Cu₂GaBTe₄ (I-4, tetragonal), uniaxial strain ε = +1% along [100] / DFT (PBEsol) / strain energy E_s 0.455 meV per atom / tension-positive uniaxial stress 0.617 GPa
wurtzite BeO, (10-10) in-plane biaxial strain of -2% / DFT (r2SCAN) / strain energy E_s 9.213 meV per atom / ⟨σ_∥⟩ (tension positive) -11.07 GPa
hexagonal CdTe, +1.5% [11-20]/[1-100] shear strain / DFT (LDA) / strain energy E_s 0.300 meV per atom / shear component of the stress tensor 0.192 GPa
Ni₂GeSi (P2₁/m, monoclinic), (001) in-plane biaxial strain of +2%, no out-of-plane cell relaxation / PET-OMAD-S (machine-learned potential) / strain energy E_s 11.45 meV per atom / ⟨σ_∥⟩ (tension positive) 6.973 GPa
Zn₂CdHgS₃Se (Pm, monoclinic), (001) in-plane biaxial strain of +2.4% / DFT (r2SCAN) / strain energy E_s 8.133 meV per atom / ⟨σ_∥⟩ (tension positive) 2.317 GPa
ZnAl₂Se₄ (P-42m, tetragonal), uniaxial strain ε = -0.75% along [110] / r²SCAN+rVV10 / strain energy E_s 0.394 meV per atom / tension-positive uniaxial stress -0.717 GPa
SrAg₆F₈ (R-3, rhombohedral), +3% uniaxial deformation along [1-100], cell otherwise fixed / DFT (PBEsol) / strain energy E_s 2.911 meV per atom / tension-positive uniaxial stress 2.001 GPa
MnAl (Pm-3m, cubic), (111) in-plane biaxial strain of -1% / SevenNet-l3i5 (machine-learned potential) / strain energy E_s 2.098 meV per atom / ⟨σ_∥⟩ (tension positive) -2.696 GPa
CaO₃ (Aea2, orthorhombic), (001) in-plane biaxial strain of +0.5% / DFT (LDA) / strain energy E_s 0.274 meV per atom / ⟨σ_∥⟩ (tension positive) 0.746 GPa
GaAl₂N₃ (I4/mmm, tetragonal), (001) in-plane biaxial strain of -2.4% / DFT (r2SCAN) / strain energy E_s 16.10 meV per atom / ⟨σ_∥⟩ (tension positive) -12.96 GPa
CsBrF6 (R-3m), +2.25% biaxial strain in the (11-20) plane / PET-OMat-S+D3(BJ) (machine-learned potential) / strain energy E_s 1.231 meV per atom / ⟨σ_∥⟩ (tension positive) 0.440 GPa
AuCd-type NbPt, +1.8% [010]/[001] shear strain / PET-OMat-S (machine-learned potential) / strain energy E_s 1.487 meV per atom / shear component of the stress tensor 1.422 GPa